{"formula": "TiNb₃C₂Ge₂", "sg": "No. 156", "xc": "DFT-PBEsol", "bulk modulus B0 [GPa]": 195}
{"formula": "Au₂La", "sg": "No. 141", "xc": "DFT-r2SCAN", "mean atoms-in-molecules (AIM) charge on La [e]": 1.69, "mean atoms-in-molecules (AIM) charge on Au [e]": -0.85}
{"formula": "Ga₅RuNi₄", "sg": "No. 123", "xc": "DFT-r2SCAN", "remark": "metallic, and in good metals electrons carry most of the heat", "B/G ratio": 2.75, "longitudinal sound velocity vL [km s⁻¹]": 5.43, "transverse acoustic velocity [km s⁻¹]": 2.69, "Debye sound velocity vD [km s⁻¹]": 3.02, "Debye temperature θD [K]": 389, "lower limit of lattice thermal conductivity [W/(m·K)]": 1.1}
{"formula": "post-perovskite MgGeO3", "sg": "Cmcm", "case": "self-trapped electron", "xc": "DFT-r2SCAN", "remark": "no self-trapped carrier was found", "self-trapping energy EST [eV]": 0.00}
{"formula": "GaCo₅Y₁₂", "sg": "No. 71", "xc": "DFT-r2SCAN", "Vzz at the Ga nucleus [×10²¹ V/m²]": 3.34, "η of the EFG at Ga": 0.93, "abs(CQ) for Ga [MHz]": 13.8, "position of the highest-frequency peak in the gallium NQR spectrum [MHz]": 7.84}
{"formula": "Pd₄Ge", "sg": "No. 2", "xc": "DFT-r2SCAN", "4d-projected local density of states at the Fermi level per eV per palladium atom": 0.38, "4s-projected local density of states at the Fermi level per eV per germanium atom": 0.12, "4p-projected local density of states at the Fermi level per eV per germanium atom": 0.39}
{"formula": "TaYAs", "sg": "No. 139", "case": "+1.5% (001) biaxial strain", "xc": "DFT-PBEsol", "min. optical phonon freq. at Γ (imag. as negative) [cm^-1]": 118.0}
{"formula": "Fd-3m La2Zr2O7(110) on Fm-3m PbS(110)", "xc": "r2SCAN+rVV10 with HSE06 band edges", "valence band discontinuity ΔEv (positive if higher in La₂Zr₂O₇) [eV]": -2.43}
{"formula": "C₁₀H₁₀O₄", "sg": "No. 2", "xc": "DFT-HSE06", "calculated minimum vertical gap between the valence and conduction bands [eV]": 4.51, "calculated Eg^SOC [eV]": 4.49}
{"formula": "bismuth telluroiodide (BiTeI)", "sg": "No. 11", "xc": "r2SCAN+rVV10 with HSE06 band edges", "n-type Fermi-level limit below the conduction band edge [eV]": 0.37}
{"formula": "PbFeCaSrO₆", "sg": "No. 216", "xc": "DFT-HSE06", "magnetization M [Bohr magnetons per atom]": 0.40}
{"formula": "NbICl₃", "sg": "No. 71", "xc": "r2SCAN+rVV10", "Vzz at the Nb nucleus [×10²¹ V/m²]": -3.43, "η of the EFG at Nb": 0.66, "abs(CQ) for Nb [MHz]": 26.6, "position of the highest-frequency peak in the niobium NQR spectrum [MHz]": 4.27, "Vzz at the I nucleus [×10²¹ V/m²]": -31.6, "η of the EFG at I": 0.09}
{"formula": "Co₂Ti₃VP₆O₂₄", "sg": "No. 1", "xc": "r2SCAN+U", "electron effective mass for density of states calculations [m_0]": 8.8, "Nc at 300 K [cm^-3]": 6.6e+20, "ΔE to next CB (same spin) [eV]": 0.04, "ΔE from CBM to opposite-spin CBM [eV]": 0.19, "m*_DOS,h [m_0]": 16, "effective valence band density of states (300 K) [cm^-3]": 1.7e+21}
{"formula": "ZrCuSiAs-type MnLaAsO", "sg": "No. 129", "case": "at T = 600 K", "xc": "DFT-r2SCAN", "median velocity of phonons carrying heat along the best-conducting direction [km s⁻¹]": 1.8, "median lifetime of phonons carrying heat along the best-conducting direction [ps]": 6.6}
{"formula": "ordered Al₀.₆₂₅In₀.₃₇₅Se", "sg": "No. 8", "xc": "rev-vdW-DF2", "formation energy [eV/atom]": -0.65}
{"formula": "nickel orthosilicate (Ni₂SiO₄)", "sg": "No. 186", "xc": "r2SCAN+U", "magnetization M [Bohr magnetons per atom]": 0.00}
{"formula": "PtZn₁₅Cd₈Mg₈Te₃₂", "sg": "No. 81", "xc": "HSEsol", "magnetization M [Bohr magnetons per atom]": 0.00}
{"formula": "RhLaBa₃O₆", "sg": "No. 167", "case": "at T = 300 K", "xc": "DFT-r2SCAN", "phonon thermal conductivity along the a axis [W/(m·K)]": 3.8, "lattice thermal conductivity along the b axis [W/(m·K)]": 3.8, "phonon thermal conductivity parallel to c [W/(m·K)]": 5.7}
{"formula": "hexagonal germanium selenide", "xc": "HSE06 + spin-orbit coupling", "thermoelectric power of the undoped crystal at 300 K [μV K⁻¹]": -168, "thermoelectric power of the undoped crystal at 600 K [μV K⁻¹]": -114, "thermoelectric power of the undoped crystal at 900 K [μV K⁻¹]": -95}
{"formula": "PtNa₆Ge₂", "sg": "No. 166", "xc": "DFT-r2SCAN", "λ at the reflectance dip [nm]": 470, "minimum reflectance of the dip [%]": 30}
{"formula": "KSnAs", "sg": "P63mc", "case": "-1% biaxial strain in the (10-10) plane", "xc": "GW (G0W0 from PBEsol)", "calculated Eg^dir [eV]": 0.538}
{"formula": "Pt₃B", "sg": "No. 17", "xc": "DFT-r2SCAN", "bulk modulus B0 [GPa]": 249}
{"formula": "Zn₂PdMn", "sg": "No. 139", "xc": "r2SCAN + spin-orbit coupling", "orbital moment of Pd for a-axis magnetisation [Bohr magnetons]": 0.002, "orbital moment of Pd for c-axis magnetisation [Bohr magnetons]": 0.003}
{"formula": "Cu₃RhH", "sg": "No. 74", "xc": "the RPA on the bulk modulus (on r2SCAN's orbitals)", "bulk modulus in the random-phase approximation [GPa]": 161}